compound, space group, case, theory, remark, result
Ag3NbS4, P-43m, interstitial H, r²SCAN+rVV10 with HSE06 band edges, -, no-phonon line energy for electron trapping by the defect in charge state +1 1.29 eV; relaxation energy for electron capture in charge state +1 0.18 eV; avg. phonon energy (e⁻ capture at q = +1) 51 meV; classical ΔEb for nonradiative electron capture at charge +1 1.75 eV; vertical emission energy for radiative electron capture by the +1 state 1.11 eV; emission FWHM at 300 K for electron capture in charge state +1 0.26 eV
Na4GeO4, P-1, Ni on Ge's site, r²SCAN with HSE06 band edges, -, zero-phonon energy for hole capture at a centre of charge -1 2.67 eV; Franck–Condon shift for hole capture at charge -1 0.82 eV; average phonon energy for hole capture in charge state -1 57 meV; lower-bound estimate of the Huang–Rhys parameter S for hole trapping in charge state -1 14.2; classical energy barrier for hole capture by multiphonon emission at charge -1 1.05 eV; luminescence band maximum for radiative capture of a hole by the defect with charge -1 1.86 eV
monoclinic PdGeSeS₂, "C2/m, #12", "F at the S position (FS), Wyckoff position 4i (0.13, 0, 0.96)", r²SCAN+rVV10 with HSE06 band edges, -, zero-phonon energy for hole capture at a centre of charge 0 1.15 eV; Franck–Condon shift for hole capture at charge 0 0.58 eV; average phonon energy for hole capture in charge state 0 21 meV; lower-bound estimate of the Huang–Rhys parameter S for hole trapping in charge state 0 28.0; classical energy barrier for hole capture by multiphonon emission at charge 0 0.14 eV; luminescence band maximum for radiative capture of a hole by the defect with charge 0 0.57 eV
cubic Li₃TlTiS₄, "P4̄3m, #215", Pb at the Tl position (PbTl), r²SCAN+rVV10 with HSE06 band edges, further charges may be stable, zero-phonon energy for hole capture at a centre of charge 0 2.66 eV; Franck–Condon shift for hole capture at charge 0 0.71 eV; average phonon energy for hole capture in charge state 0 23 meV; classical energy barrier for hole capture by multiphonon emission at charge 0 1.36 eV; luminescence band maximum for radiative capture of a hole by the defect with charge 0 1.96 eV; emission linewidth at 300 K for hole capture by the 0 charge state 0.46 eV
tetragonal AgCuAl₂Se₄, "I4̄2m, #121", interstitial Se (Seᵢ), r²SCAN with HSE06 band edges, -, no-phonon line energy for electron trapping by the defect in charge state +1 1.26 eV; relaxation energy for electron capture in charge state +1 0.15 eV; avg. phonon energy (e⁻ capture at q = +1) 36 meV; classical ΔEb for nonradiative electron capture at charge +1 1.98 eV; vertical emission energy for radiative electron capture by the +1 state 1.10 eV; emission FWHM at 300 K for electron capture in charge state +1 0.23 eV
cubic Na₃AsS₃, "P2₁3, #198", "As on the Na site (AsNa), site 4a: 0.31 0.31 0.31", r²SCAN with HSE06 band edges, further charges may be stable, no-phonon line energy for electron trapping by the defect in charge state +2 1.97 eV; relaxation energy for electron capture in charge state +2 0.96 eV; avg. phonon energy (e⁻ capture at q = +2) 16 meV; lower limit of the Huang-Rhys parameter for electron capture at q = +2 61.4; classical ΔEb for nonradiative electron capture at charge +2 0.27 eV; vertical emission energy for radiative electron capture by the +2 state 1.01 eV
ZnCN2, I-42d, interstitial N, r²SCAN with HSE06 band edges, -, zero-phonon energy for hole capture at a centre of charge 0 2.76 eV; Franck–Condon shift for hole capture at charge 0 2.77 eV
AgMg2InS4, I-42m, Co on Mg's site, r²SCAN with HSE06 band edges, -, no-phonon line energy for electron trapping by the defect in charge state +1 2.45 eV; relaxation energy for electron capture in charge state +1 0.24 eV; avg. phonon energy (e⁻ capture at q = +1) 37 meV; lower limit of the Huang-Rhys parameter for electron capture at q = +1 6.4; classical ΔEb for nonradiative electron capture at charge +1 5.15 eV; vertical emission energy for radiative electron capture by the +1 state 2.21 eV
Lu2WO6, P212121, "F on O's site, site 4a at 0.09 0.84 0.03", r²SCAN with HSE06 band edges, further charges may be stable, zero-phonon energy for hole capture at a centre of charge 0 4.03 eV; Franck–Condon shift for hole capture at charge 0 0.97 eV; average phonon energy for hole capture in charge state 0 79 meV; lower-bound estimate of the Huang–Rhys parameter S for hole trapping in charge state 0 12.3; classical energy barrier for hole capture by multiphonon emission at charge 0 2.41 eV; luminescence band maximum for radiative capture of a hole by the defect with charge 0 3.06 eV
wurtzite-derived Mg₂SbN₃, "Cmc2₁, #36", Sb on the Mg site (SbMg), r²SCAN with HSE06 band edges, further charges may be stable, zero-phonon energy for hole capture at a centre of charge +2 1.42 eV; Franck–Condon shift for hole capture at charge +2 0.53 eV; average phonon energy for hole capture in charge state +2 67 meV; lower-bound estimate of the Huang–Rhys parameter S for hole trapping in charge state +2 7.9; classical energy barrier for hole capture by multiphonon emission at charge +2 0.38 eV; luminescence band maximum for radiative capture of a hole by the defect with charge +2 0.89 eV
orthorhombic Ag₃PS₄, "Pmn2₁, #31", interstitial H atom (Hᵢ), r²SCAN with HSE06 band edges, -, zero-phonon energy for hole capture at a centre of charge -1 1.18 eV; Franck–Condon shift for hole capture at charge -1 0.68 eV; luminescence band maximum for radiative capture of a hole by the defect with charge -1 0.50 eV; emission linewidth at 300 K for hole capture by the -1 charge state 0.44 eV
orthorhombic La₄SiO₈, "Pnma, #62", "F at the O position (FO), Wyckoff position 8d at (0.0, 0.51, 0.26)", r²SCAN with HSE06 band edges, -, zero-phonon energy for hole capture at a centre of charge 0 4.89 eV; Franck–Condon shift for hole capture at charge 0 0.96 eV; average phonon energy for hole capture in charge state 0 53 meV; lower-bound estimate of the Huang–Rhys parameter S for hole trapping in charge state 0 18.1; classical energy barrier for hole capture by multiphonon emission at charge 0 4.02 eV; luminescence band maximum for radiative capture of a hole by the defect with charge 0 3.93 eV